Calculated properties

r2SCAN shifted to the HSE06 gap + spin-orbit coupling gives tetragonal AgBi$_{4}$F$_{13}$ (space group I$\bar{4}$) an index of refraction at 589 nm for light polarized perpendicular to the c-axis of 1.84 and a real part of the refractive index for E ∥ c at 589 nm of 1.86.
r2SCAN meta-GGA gives hexagonal CdThMo$_{3}$O$_{12}$ (space group P6$_{3}$/m) (at 300 K) a cubic anharmonic force as a percentage of the harmonic force at classical thermal displacements of 14.
r2SCAN meta-GGA predicts that rhombohedral HfTiC$_{2}$ (space group R$\bar{3}$m) has a CIE 1976 lightness of 72, a CIELAB red-green coordinate a* of 1, a color parameter b* of 3 and a chroma in the CIE L*a*b* colour space of 3.
r2SCAN meta-GGA predicts that Na5Li3Br8 (space group R-3m) has an EFG V$_{zz}$ (Li) of 0.011 ×10²¹ V/m², a quadrupole asymmetry parameter for lithium of 0.82, a modulus of the lithium nuclear quadrupole coupling e²Qq/h of 0.011 MHz and a Li NQR frequency ν$_{NQR}$ (highest line) of 0.006 MHz.